DFT results

Q: What does r2SCAN+U give for CsNpVI6 in P312, trigonal?
A: The magnetization is 0.18 T.

Task: estimate the r2SCAN+rVV10, against HSE06's band edges result for B substituting for Si in SiSeS in P2_1/c, monoclinic.
Answer: deepest defect transition level, from the nearer of the VBM and CBM 1.02 eV and acceptor transition level of the dopant relative to the valence-band maximum 1.02 eV

Task: estimate the Stillinger-Weber (force field) result for CdZnSSe in P3m1, trigonal (-0.8% biaxial strain parallel to (0001)).
Answer: minimum optical phonon frequency ω_min at the Γ point (imaginary modes negative) 39.97 cm^-1

Task: estimate the DFT-r2SCAN result for ZnNi2O4 in I4_1/a, tetragonal.
Answer: volume 9.8 Å^3/atom

Task: estimate the DFT-r2SCAN result for MoGa in P4/nmm, tetragonal.
Answer: CIELAB lightness L* 77, a* coordinate in CIELAB color space 2, b* coordinate in CIELAB colour space -5 and chroma C* 5

Q: What does PET-OMat-S (machine-learned potential) give for RuSi2Al6 in P-62m?
A: The minimum optical phonon frequency ω_min at the Γ point (imaginary modes negative) is 104.9 cm^-1.

Task: estimate the r2SCAN+U+rVV10 result for Na3Tl3MnCl8 in R-3m.
Answer: main component V_zz of the EFG tensor at Mn 0.39 ×10²¹ V/m², η_Q(Mn) 0.00, Mn quadrupolar coupling magnitude 3.12 MHz and highest-frequency Mn NQR line 0.936 MHz

Task: estimate the DFT-r2SCAN result for LaY2Ge4 in Immm.
Answer: volume 23.2 Å^3/atom

Task: estimate the r2SCAN+U result for CsTlNi2Mo3O12 in P2_13, cubic.
Answer: density 5.07 g/cc and E_hull (compound itself excluded from the hull) 2 meV per atom

Task: estimate the DFT-r2SCAN result for Ta5Sn2Si in I4/mcm, tetragonal.
Answer: unscreened Drude plasma energy 3.21 eV, minimum unscreened ħω_p over polarizations 2.79 eV, lowest plasmon energy ħω_pl 19.92 eV, fraction of incident sunlight absorbed by an opaque specimen 44 %, luminous transmittance T_lum for a 10 nm thin film 21 % and energy width ΔE of the hyperbolic window 0.00 eV

Q: What does DFT-r2SCAN give for La2Rh2Al in Immm, orthorhombic?
A: The 400–700 nm absorption cross section per volume of a sphere in water in the small-particle limit is 14 μm²/μm³ and the 700–1350 nm absorption cross section per volume of a sphere in water in the small-particle limit is 5.9 μm²/μm³.

Task: estimate the DFT-r2SCAN result for FePt in C2/m, monoclinic.
Answer: elastic modulus c44 84.4 GPa, elastic modulus c55 25.8 GPa, elastic modulus c66 50.6 GPa, elastic modulus c15 -16.5 GPa, elastic modulus c25 -3.8 GPa and elastic modulus c35 -29.9 GPa

Q: What does DFT-PBEsol give for Pb6CdSTe6 in R3m, rhombohedral (-1.5% biaxial strain parallel to (0001))?
A: The minimum optical phonon frequency ω_min at the Γ point (imaginary modes negative) is 24.18 cm^-1.

Task: estimate the DFT-r2SCAN result for Ru6ZnSi5 in C2/m, monoclinic.
Answer: N(E) within ~0.4 eV of E_F 0.282 states/eV per atom

Task: estimate the DFT-r2SCAN result for CaZnOSe in P6_3mc, hexagonal.
Answer: volume 18.7 Å^3/atom

Task: estimate the DFT-r2SCAN result for Ti5Pt in Cmmm, orthorhombic (+1% [010] uniaxial strain).
Answer: volume 16.5 Å^3/atom